Computed values

In3CuNi2 (space group Cmmm); DFT (PBEsol); unit cell volume 205.4 Å³; number of formula units Z 2
zinc-blende SiC; Tersoff (force field); unit cell volume 82.84 Å³; number of formula units Z 4
FeV3Hf2 (space group R-3m); r2SCAN meta-GGA; cell volume (hexagonal axes) 277.1 Å³; number of formula units Z 3
Rh7W (space group Fm-3m); r2SCAN meta-GGA; volume of the unit cell 445.1 Å³; number of formula units Z 4
Pt2Co4TaTi (space group Pmm2); DFT (PBEsol); cell volume 101.5 Å³; number of atoms in the cell 8; volume per atom 12.68 Å³
V2MnO5 (space group C2/c); r2SCAN+U; volume of the unit cell 396.5 Å³; number of formula units Z 4
InGeSb (space group P-3m1); r2SCAN+rVV10; unit cell volume 184.6 Å³; number of atoms in the cell 6
PuOs2Ge2 (space group I4/mmm); r2SCAN meta-GGA; volume of the unit cell (Z = 2) 179.9 Å³; volume per atom 17.99 Å³
GaAlMn2LaSi (space group P4mm); r2SCAN meta-GGA (remark: doubtful: it relaxed to a cell whose proportions differ from the given one's by over 8%); volume of the unit cell 116.8 Å³; number of atoms in the cell 6
Cs6CuZnCl10 (space group I-42m); DFT (PBEsol); volume of the unit cell (Z = 2) 1193 Å³
Sr4TeSI2 (space group P2/m); r2SCAN meta-GGA; cell volume V (Z = 1) 277.7 Å³; volume per atom 34.71 Å³
As2S2Te (space group I4/mmm); DFT (PBEsol); unit cell volume 209.1 Å³; number of formula units Z 2